According to PET-OMAD-S (machine-learned potential), BaHgO2 (space group R-3m, rhombohedral) has an entropy at 298.15 K of 140.16 J/(mol K).
At the r2SCAN, harmonic level, Rh8Cu3AlSn4 (space group Pm-3m, cubic) (element: Sn) shows a first phonon band gap edge ratio from r2SCAN (upper/lower, 1 when there is no gap) of 1.12, a zero-point energy (r2SCAN) of 29.9 meV/atom, a S_vib(298 K, r2SCAN) of 538 J/(mol K), a Sn phonon band center from r2SCAN of 161 cm⁻¹, a mean force constant of Sn (r2SCAN) of 204 N/m and a single-axis r.m.s. atomic displacement √⟨u²⟩ of Sn at T = 0 K (r2SCAN meta-GGA) of 0.0325 Å.